Simulation summary

V5MgO12 (space group P1) by r2SCAN+U → nearest neighbours (V–O) 1.63 Å, nearest neighbours (Mg–O) 2.03 Å
Sc2CO (space group Pmmn) by r²SCAN → elastic constant (C11) 359 GPa, elastic constant (C12) 90.4 GPa, elastic constant (C13) 68.2 GPa, elastic constant (C22) 369 GPa, elastic constant (C23) 91.7 GPa, elastic constant (C33) 338 GPa
GaRu2Y2 (space group Immm) by HISS (remark: without LO-TO splitting) → highest zone-center phonon frequency 220 cm-1
CuSeO3 (01-1) surface (space group P-1), terminated by Se (out of SeO), with O, half a plane of Cu, O (out of SeO) and O beneath, from the bulk band edges by r²SCAN → surface ionization energy 6.2 eV